hybrid DFT (HSE06) predicts that CsNaTeSe [P3m1] has a formation energy of -0.91 eV/atom.

optB88-vdW predicts that orthorhombic Sn2 W1 [Fddd] (remark: doubtful: it includes the strain energy of another functional's geometry) has a formation energy of 0.22 eV/atom.

DFT (PBEsol) gives tetragonal Nb1 Ta5 [P4/mmm] a formation energy of 0.00 eV/atom.

r²SCAN+rVV10 gives monoclinic Cl4 Cs1 K1 Mg1 [P2_1/m] a formation energy of -2.28 eV/atom.

DFT (r2SCAN) predicts that hexagonal Al2 Cu3 Y1 [P6/mmm] has a formation energy of -0.38 eV/atom.

r²SCANh gives CdMnIn4O8 [F-43m] a formation energy of -1.79 eV/atom.

rMS-RPBEl predicts that orthorhombic ordered Hf1.5Ti0.5Fe [Amm2] (remark: doubtful: it includes the strain energy of another functional's geometry) has a formation energy of -0.14 eV/atom.

DFT (r2SCAN) gives orthorhombic In1 Pt4 Ti1 [Cmcm] a formation energy of -0.77 eV/atom.

rSCAN predicts that tetragonal zircon BiVO4 [I41/amd] (remark: doubtful: it includes the strain energy of another functional's geometry) has a formation energy of -2.17 eV/atom.

BEEF-vdW predicts that tetragonal Ag3 Au1 Ba2 Ge4 [P-4m2] has a formation energy of -0.31 eV/atom.

DFT (r2SCAN) predicts that tetragonal Al1 Pd2 Pt1 [P4/mmm] has a formation energy of -0.59 eV/atom.

hybrid DFT (HSE06) predicts that rhombohedral C2 Hf1 V2 [R-3m] has a formation energy of -0.68 eV/atom.